| Crystal | Space group | Theory | Result |
|---|---|---|---|
| AlGa₃N₄ | Pm | GFN1-xTB (tight binding) | conventional cell volume 102.4 Å³; number of formula units Z 1 |
| cubic CsO₄Cl | F4̄3m | MACE-MPA-0 (machine-learned potential) | conventional cell volume (Z = 4) 531.5 Å³ |
| MoWP₂I₂ | Pmc2₁ | optB88-vdW | conventional cell volume 285.2 Å³; number of formula units Z 2 |
| Ac₃TlO₆ | R3̄ | r2SCAN meta-GGA | conventional cell volume (hexagonal axes, 60 atoms) 1139 Å³; volume per atom 18.99 Å³ |
| Pt₂Se₃Te | P3m1 | PBE+D3(BJ) | conventional cell volume 124.1 Å³; number of formula units Z 1; volume per atom 20.68 Å³ |
| TlPb2F5 | I4/mmm | vdW-DF3-opt2 | conventional cell volume 294.0 Å³; number of atoms in the cell 16; volume per atom 18.37 Å³ |
| Mo₂Te₃Se | Pm | r2SCAN+rVV10 | conventional cell volume (6 atoms) 151.1 Å³ |
| NbTaCN | Pmm2 | MACE-MPA-0 (machine-learned potential) | conventional cell volume (Z = 1) 45.41 Å³ |
| PbC2NH8I2Br | P1 | optB86b-vdW | conventional cell volume 247.5 Å³; number of formula units Z 1 |
| Na₆PBi | P6̄m2 | RPBE | conventional cell volume (Z = 1) 232.4 Å³ |
| CdZn2S3 | I-4m2 | GGA-PBEsol | conventional cell volume 251.5 Å³; number of formula units Z 2; volume per atom 20.96 Å³ |
| Pd₅Ca | P6/mmm | r2SCAN meta-GGA | conventional cell volume (Z = 1) 107.4 Å³ |
| Ti₂CuYO₆ | Pmn2₁ | SevenNet-0 (machine-learned potential) | conventional cell volume 231.4 Å³; number of atoms in the cell 20 |
| Ru₂SrAs₂ | I4/mmm | GGA-PBEsol | conventional cell volume 190.8 Å³; number of atoms in the cell 10; volume per atom 19.08 Å³ |
| Cu2CdGeS2Te2 | Fmm2 | HISS | conventional cell volume 766.9 Å³; number of atoms in the cell 32 |
| α-elemental boron | R3̄m | r2SCAN meta-GGA | conventional cell volume (hexagonal axes) 259.9 Å³; number of atoms in the cell 36 |
| Li2PbNP | P4/mmm | PBE+D3(BJ) | conventional cell volume 74.57 Å³; number of formula units Z 1 |
| KCsGeS₂ | P1̄ | r2SCAN+rVV10 | conventional cell volume 332.5 Å³; number of atoms in the cell 10; volume per atom 33.25 Å³ |
| ZnCa₃F₈ | Cmmm | GGA-PBEsol | conventional cell volume 350.3 Å³; number of atoms in the cell 24 |
| W₃Ta₂Ti | Amm2 | r2SCAN meta-GGA | conventional cell volume 199.0 Å³; number of atoms in the cell 12 |
| WNbCSn | P3̄m1 | PET-MAD-S 1.6 (machine-learned potential) | conventional cell volume 121.9 Å³; number of atoms in the cell 8 |
| RuRh4Pd | P4/mmm | r2SCAN meta-GGA | conventional cell volume (6 atoms) 83.22 Å³ |
| Ni2Cu3Pt3Al2 | Pm | GGA-PBEsol | conventional cell volume (Z = 1) 129.8 Å³ |
| ZnHgTeSe | R3m | HSE06+D3 | conventional cell volume (hexagonal axes) 332.4 Å³; number of atoms in the cell 12; volume per atom 27.70 Å³ |
| In₃P₂As | I4̄m2 | GGA-PBE | conventional cell volume (Z = 2) 327.3 Å³ |
| FeCr2O7 | P1 | r2SCAN+U | conventional cell volume (10 atoms) 149.0 Å³; volume per atom 14.90 Å³ |
| delafossite AlAuO₂ | R3̄m | HSE06 hybrid DFT | conventional cell volume (hexagonal axes, Z = 3) 133.4 Å³ |
| delta-titanium(III) nitride | - | PET-MAD-S 1.6 (machine-learned potential) | conventional cell volume 76.33 Å³; number of formula units Z 4 |
| Cs₃CoO₅ | C2/m | r2SCAN+U | conventional cell volume 816.1 Å³; number of formula units Z 4 |
| Hf3TiPd12 | P-3m1 | SevenNet-0 (machine-learned potential) | conventional cell volume 255.8 Å³; number of formula units Z 1 |
| Sn₂Ba₄O | P2₁/m | r2SCAN meta-GGA | conventional cell volume (Z = 2) 551.6 Å³ |
| C₇H₆N₄Te₃ | P1̄ | rVV10 | conventional cell volume 576.6 Å³; number of atoms in the cell 40; volume per atom 14.41 Å³ |